DFT results

Q: What does PBEsol on HSE06 bands with spin–orbit coupling give for CN (space group Pnnm) (ε_biax = +1.6% in the (010) plane)?
A: The orientation-averaged electron mobility at 300 K is 53.46 cm2/V·s, the mean μe in the strained plane at 300 K is 34.53 cm2/V·s, the mobility of electrons along the normal to the strained plane at T = 300 K is 91.31 cm2/V·s, the 300 K hole mobility μp, avg. over crystal directions is 847.8 cm2/V·s, the μh (strain-plane average, 300 K) is 545.1 cm2/V·s and the component of the hole mobility tensor normal to the strained plane at 300 K is 1453 cm2/V·s.

Q: What does rSCAN give for NbCoSi (space group F-43m) (+4.5% uniaxial strain along [111])?
A: The strain energy is 24.37 meV per atom and the uniaxial stress σ (positive in tension) is 11.80 GPa.